Computed values

According to r2SCAN+U, Ce₂FeO₅ (Pnma, #62) has a distance to the convex hull of 53 meV per atom and a mass density of 5.97 g/cc. At the r2SCAN+rVV10 level, C₅H₅CoN₂S₂ (P2₁/c, #14) shows a distance to the convex hull of 399 meV per atom, an E_coh of 4.60 eV/atom and a mass density of 2.07 g/cc. According to r2SCAN+rVV10, K₂NaPaTe₄ (P2/m, #10) has a distance to the convex hull of 19 meV per atom, an E_coh of 3.66 eV/atom, a mass density of 4.89 g/cc and a formation energy E_f calculated with spin–orbit coupling (SOC) of -1.188 eV/atom. At the r2SCAN meta-GGA level, Rb₄BiPu₃O₁₂ (I4/mmm, #139) shows a distance to the convex hull of 25 meV per atom, an E_coh of 4.87 eV/atom, a mass density of 7.53 g/cc and a formation energy E_f calculated with spin–orbit coupling (SOC) of -2.448 eV/atom. At the r2SCAN+rVV10 level, RbGaBiH (P3m1) shows a distance to the convex hull of 0.0 meV per atom, an E_coh of 2.53 eV/atom, a mass density of 5.60 g/cc and a formation energy E_f calculated with spin–orbit coupling (SOC) of -0.332 eV/atom. At the r2SCAN meta-GGA level, NaCa3RuO6 (R-3c) shows a distance to the convex hull of 0.0 meV per atom, an E_coh of 5.25 eV/atom and a mass density of 4.15 g/cc. According to r2SCAN meta-GGA, BYF (I4̄2m, #121) has a distance to the convex hull of 138 meV per atom, an E_coh of 5.87 eV/atom and a mass density of 4.00 g/cc. Experimentally, BaY2F8 (C2/m) has a density of 5 g/cm³. At the r2SCAN+rVV10 level, BiIn3Se6 (P21/m) shows a distance to the convex hull of 13 meV per atom, an E_coh of 3.27 eV/atom, a mass density of 6.38 g/cc and a formation energy E_f calculated with spin–orbit coupling (SOC) of -0.575 eV/atom. According to r2SCAN meta-GGA, RbNaTeF₆ (P312, #149) has a distance to the convex hull of 99 meV per atom, an E_coh of 3.60 eV/atom, a mass density of 3.27 g/cc and a formation energy E_f calculated with spin–orbit coupling (SOC) of -2.551 eV/atom. According to r2SCAN+rVV10, K₆ICl₅ (C2/m, #12) has a distance to the convex hull of 17 meV per atom, an E_coh of 3.30 eV/atom, a mass density of 2.30 g/cc and a formation energy E_f calculated with spin–orbit coupling (SOC) of -2.169 eV/atom. At the r2SCAN+U+rVV10 level, CsLiCoBr4 (P21/m) shows a distance to the convex hull of 43 meV per atom and a mass density of 4.01 g/cc. At the r2SCAN meta-GGA level, BaCu₂S₂ (I4₁/amd, #141) shows a distance to the convex hull of 49 meV per atom, an E_coh of 4.23 eV/atom and a mass density of 4.36 g/cc. According to r2SCAN+U, A-site-ordered perovskite YCu₃Co₄O₁₂ (remark: One compound that might be among its lowest competing phases, Cu5Co19O32 (structure by analogy, space group R3m, with 56 atoms in its primitive cell), went uncalculated, so the energy above the hull may be too low) has a distance to the convex hull of 13 meV per atom. At the r2SCAN meta-GGA level, Cs₂AgPdO₄ (Amm2, #38) shows a distance to the convex hull of 42 meV per atom, an E_coh of 3.30 eV/atom and a mass density of 4.68 g/cc. At the r2SCAN meta-GGA level, K₃Li₂PbF₉ (P3̄m1, #164) shows a distance to the convex hull of 50 meV per atom, an E_coh of 3.87 eV/atom, a mass density of 3.95 g/cc and a formation energy E_f calculated with spin–orbit coupling (SOC) of -2.760 eV/atom. At the r2SCAN meta-GGA level, Rb3Ac3HfO8 (R-3m) shows a distance to the convex hull of 69 meV per atom, an E_coh of 5.74 eV/atom, a mass density of 6.56 g/cc and a formation energy E_f calculated with spin–orbit coupling (SOC) of -2.941 eV/atom. According to r2SCAN+rVV10, Al(C₄O₄)(OH)·3H₂O (P1̄, #2) has a distance to the convex hull of 132 meV per atom, an E_coh of 4.86 eV/atom and a mass density of 1.93 g/cc. According to r2SCAN+rVV10, K3PaGe2Te6 (C2/m) has a distance to the convex hull of 20 meV per atom, an E_coh of 3.56 eV/atom, a mass density of 5.14 g/cc and a formation energy E_f calculated with spin–orbit coupling (SOC) of -0.835 eV/atom. According to r2SCAN meta-GGA, SrPt₂P₃ (P2₁/c, #14) has a distance to the convex hull of 38 meV per atom, an E_coh of 4.88 eV/atom, a mass density of 7.25 g/cc and a formation energy E_f calculated with spin–orbit coupling (SOC) of -0.972 eV/atom. According to r2SCAN meta-GGA, RaEuHfSnO₆ (F4̄3m, #216) has a distance to the convex hull of 63 meV per atom, an E_coh of 6.01 eV/atom, a mass density of 9.00 g/cc and a formation energy E_f calculated with spin–orbit coupling (SOC) of -2.969 eV/atom. According to r2SCAN+U, dwornikite (NiSO₄·H₂O) has a distance to the convex hull of 0.0 meV per atom and a mass density of 3.34 g/cc. Experimentally, it has a density of 3.357 g/cm³ (monoclinic, 293 K, X-ray density, powder X-ray diffraction). At the r2SCAN meta-GGA level, LuAsP₄ (P2₁/m, #11) shows a distance to the convex hull of 27 meV per atom, an E_coh of 4.03 eV/atom and a mass density of 5.09 g/cc. At the r2SCAN+rVV10 level, SrYbI₂F₂ (P4mm, #99) shows a distance to the convex hull of 12 meV per atom, an E_coh of 4.53 eV/atom, a mass density of 6.08 g/cc and a formation energy E_f calculated with spin–orbit coupling (SOC) of -3.017 eV/atom. At the r2SCAN meta-GGA level, BiIrTe (P213) shows a distance to the convex hull of 0.0 meV per atom, an E_coh of 4.18 eV/atom, a mass density of 12.4 g/cc and a formation energy E_f calculated with spin–orbit coupling (SOC) of -0.232 eV/atom. Experiment gives BiIrTe (pyrite-type derivative) a density of 12.79 g/cm³ (298 K, X-ray density). According to r2SCAN+rVV10, C₁₄H₈S₂ (P2₁/c, #14) has a distance to the convex hull of 160 meV per atom, an E_coh of 5.48 eV/atom and a mass density of 1.55 g/cc. At the r2SCAN+rVV10 level, Ba4Fe3Se10 (P21/c) shows a distance to the convex hull of 0.0 meV per atom, an E_coh of 4.33 eV/atom and a mass density of 5.51 g/cc. At the r2SCAN meta-GGA level, NpTa₃O₁₀ (Fddd, #70) shows a distance to the convex hull of 0.0 meV per atom, an E_coh of 7.23 eV/atom, a mass density of 8.21 g/cc and a formation energy E_f calculated with spin–orbit coupling (SOC) of -3.185 eV/atom. According to r2SCAN+rVV10, C10H11Cl2N3Pd (P-1) has a distance to the convex hull of 239 meV per atom, an E_coh of 4.73 eV/atom and a mass density of 1.99 g/cc. According to r2SCAN meta-GGA, KNaCuF₆ (P312, #149) has a distance to the convex hull of 39 meV per atom, an E_coh of 3.36 eV/atom and a mass density of 2.77 g/cc. According to r2SCAN meta-GGA, Sr₃CaRu₂O₉ (P2₁/c, #14) has a distance to the convex hull of 0.0 meV per atom, an E_coh of 5.40 eV/atom and a mass density of 5.48 g/cc. At the r2SCAN meta-GGA level, RbHS₂O₇ (P2₁/c, #14) shows a distance to the convex hull of 0.0 meV per atom, an E_coh of 4.14 eV/atom and a mass density of 2.66 g/cc. At the r2SCAN meta-GGA level, Ba₂Gd₂O₅ (P4mm, #99) shows a distance to the convex hull of 105 meV per atom, an E_coh of 6.14 eV/atom and a mass density of 6.52 g/cc.